Task: estimate the r2SCAN result for Al1 Fe1 Mn1 Rh1 (P-4m2).
Answer: plasma frequency 2.81 eV, vF,rms 2.83 ×10⁵ m/s, product of resistivity and mean free path 24.0 ×10⁻¹⁶ Ω m², minimum plasma energy ħω_p 2.55 eV, largest intraband plasma frequency 2.94 eV and ρ0λ along the best axis 20.4 ×10⁻¹⁶ Ω m²

Q: What does r2SCAN give for B3 Ir1 U1 (P63/mmc)?
A: The plasma frequency is 3.02 eV, the vF,rms is 2.70 ×10⁵ m/s, the product of resistivity and mean free path is 17.6 ×10⁻¹⁶ Ω m², the minimum plasma energy ħω_p is 2.85 eV, the largest intraband plasma frequency is 3.11 eV and the ρ0λ along the best axis is 17.0 ×10⁻¹⁶ Ω m².

Task: estimate the r2SCAN result for Ga1 Hf1 Sc2 (P4/mmm).
Answer: plasma frequency 3.86 eV, vF,rms 3.76 ×10⁵ m/s, product of resistivity and mean free path 13.1 ×10⁻¹⁶ Ω m², minimum plasma energy ħω_p 2.76 eV, largest intraband plasma frequency 4.31 eV and ρ0λ along the best axis 10.8 ×10⁻¹⁶ Ω m²

Q: What does r2SCAN give for Au1 Mg1 Sc2 (P4/mmm)?
A: The plasma frequency is 4.24 eV, the vF,rms is 4.33 ×10⁵ m/s, the product of resistivity and mean free path is 13.0 ×10⁻¹⁶ Ω m², the minimum plasma energy ħω_p is 3.35 eV, the largest intraband plasma frequency is 4.62 eV and the ρ0λ along the best axis is 10.8 ×10⁻¹⁶ Ω m².